DFT results

Compound	Space group	Method	Result
PdZnIn	Pnma	r2SCAN+rVV10	total spin moment 0.00 μB per formula unit
rorisite (calcium chlorofluoride)	P4/nmm	r²SCAN	total magnetic moment per formula unit 0.00 μB
La₂GaAs	Cmcm	r²SCAN	magnetic moment 0.00 μB per formula unit
Fe₅Ga	Cmmm	OFR2	magnetic moment 11.98 μB/formula unit